CdMgTe6Zn4 (P3m1) by DFT-PBEsol → enthalpy of formation -0.44 eV per atom